Formula; Space group; Theory; Result
PaAcBa2As4; No. 10; r2SCAN+rVV10; "mean Bader basin volume (Ba) 29.0 Å³; mean Bader basin volume (Ac) 26.4 Å³; mean Bader basin volume (Pa) 22.6 Å³; mean Bader basin volume (As) 37.6 Å³"
AuSr3; No. 62; DFT (r2SCAN); "mean Bader basin volume (Sr) 34.7 Å³; mean Bader basin volume (Au) 62.1 Å³"
SnSr3N; No. 65; r2SCAN+rVV10; "mean Bader basin volume (Sr) 21.3 Å³; mean Bader basin volume (Sn) 54.4 Å³; mean Bader basin volume (N) 21.5 Å³"
Cu5Pt2Ni; No. 55; DFT (r2SCAN); "mean Bader basin volume (Ni) 10.8 Å³; mean Bader basin volume (Pt) 17.5 Å³; mean Bader basin volume (Cu) 10.7 Å³"
Ni10LaSi2; No. 71; DFT (r2SCAN); "mean Bader basin volume (La) 17.9 Å³; mean Bader basin volume (Ni) 11.5 Å³; mean Bader basin volume (Si) 12.2 Å³"
C28H26N4O6; P-1; r2SCAN+rVV10; "mean Bader basin volume (C) 11.1 Å³; mean Bader basin volume (H) 5.1 Å³; mean Bader basin volume (O) 16.8 Å³; mean Bader basin volume (N) 13.1 Å³"
Ga2Zn2Cu2Sc; No. 12; DFT (r2SCAN); "mean Bader basin volume (Sc) 11.9 Å³; mean Bader basin volume (Cu) 13.4 Å³; mean Bader basin volume (Zn) 14.3 Å³; mean Bader basin volume (Ga) 19.1 Å³"
Ir3La2Ge; No. 166; DFT (r2SCAN); "mean Bader basin volume (La) 18.9 Å³; mean Bader basin volume (Ir) 20.6 Å³; mean Bader basin volume (Ge) 15.1 Å³"